DFT results

[r²SCAN+rVV10] Ge3Sb4 in P21/m: unit cell volume (56 atoms) = 1567 Å³, volume per atom = 27.98 Å³